First-principles data

Calculations on Ir4Mg3Si (No. 69) with HSE12s yield a computed energy band gap of 0.00 eV.
Calculations on RbMgSbSe3 (No. 11) with r2SCAN+rVV10 yield a computed energy band gap of 1.52 eV.
Calculations on Sr4CuRu3O12 (No. 229) with HSE06 yield a computed energy band gap of 0.00 eV.
Calculations on BaPtIn2Ge (No. 107) with HSE06 yield a computed energy band gap of 0.00 eV.
Calculations on LiAl3Si2N6 (No. 26) with GW (G₀W₀@r2SCAN) yield a computed energy band gap of 5.79 eV.
Calculations on Ca2W2N5 (C2/m) (+1.5% shear strain between [010] and [001]) with PBEsol yield a computed energy band gap of 0.00 eV.
With HSE06, we obtain for Rb3NaMn2Br9 (P-3m1) a computed energy band gap of 0.00 eV.
With HSE06, we obtain for CmH2I (R-3m) a computed energy band gap of 2.51 eV.
With HSE06, we obtain for Rb3Hg2F7 (No. 139) a computed energy band gap of 3.02 eV.
With GW (G₀W₀@r2SCAN), we obtain for CsK2Cl3 (No. 164) a computed energy band gap of 8.04 eV.
With SCAN+rVV10, we obtain for Si3ZrO8 (No. 111) (remark: doubtful: it relaxed to a cell whose proportions differ from the given one's by over 8%) a computed energy band gap of 4.81 eV.
Calculations on a (110)-oriented surface of Ga2PBi (No. 122) (4.2 Å film) with HISS yield a computed energy band gap of 2.07 eV.
Calculations on K4ZnP2 (No. 166) with HSE06 yield a computed energy band gap of 1.69 eV.
With r2SCAN, we obtain for Ca11Fe2N10 (No. 8) a computed energy band gap of 0.81 eV.
Calculations on Hf5Fe4Ga (No. 123) with HSE06 yield a computed energy band gap of 0.00 eV.
With HSE06, we obtain for TlBiGeS3 (No. 11) a computed energy band gap of 1.04 eV.